According to r²SCAN, Cu2 S3 Si1 (space group Imm2, #44) (remark: doubtful) has a harmonic mean of the directional hole effective masses of 1.204 m_0.
According to GGA-PBEsol, Ca1 I4 Li2 (space group C2/m, #12) has a harmonic mean of the directional hole effective masses of 0.737 m_0, a Hill-averaged shear modulus G_H of 5.31 GPa, a VRH-averaged elastic modulus E of 13.99 GPa, a ν_H of 0.317 and a polycrystalline longitudinal sound velocity of 2.287 km/s.
According to rVV10, a 2D sheet of Hf1 Pt1 Se6 Sn1 (space group R3, #146) (1-layer) has a harmonic mean of the directional hole effective masses of 0.315 m_0.
At the r²SCAN level, As4 Ga4 Hg1 S1 (space group R3m, #160) (+2.4% (10-10) biaxial strain) (remark: doubtful: the gap is so narrow that the bands may be inverted) shows a harmonic mean of the directional hole effective masses of 0.068 m_0.
At the MVS level, Hg1 K2 Si1 Te4 (space group I-42m, #121) (+0.75% [001] uniaxial strain) (remark: doubtful) shows a harmonic mean of the directional hole effective masses of 0.784 m_0.
According to PBEsol+D3, C4H10N2O2 (space group Pnma) has a harmonic mean of the directional hole effective masses of 3.140 m_0.
At the GGA-PBEsol level, O4 Si1 Sn1 (space group P4_122, #91) (remark: doubtful) shows a harmonic mean of the directional hole effective masses of 2.965 m_0.
At the WC level, Al2Te3 (aluminum telluride) (space group Imm2, #44) shows a harmonic mean of the directional hole effective masses of 0.685 m_0.
According to TASK, As1 Cu1 S1 Si1 (space group R3m, #160) has a harmonic mean of the directional hole effective masses of 0.472 m_0 and a 50th-percentile optical transition energy of 5.072 eV.
According to rVV10, S3 Se3 Sn2 Zr1 (space group R3, #146) has a harmonic mean of the directional hole effective masses of 0.720 m_0.
According to GGA-PBEsol, Ag2 Cl6 Pu1 (space group C2/m, #12) (remark: doubtful: the gap is so narrow that the bands may be inverted) has a harmonic mean of the directional hole effective masses of 4.091 m_0.
At the MS2 level, half-Heusler TiPtGe (space group F-43m) (+3.6% shear strain between [001] and [110]) shows a harmonic mean of the directional hole effective masses of 0.642 m_0.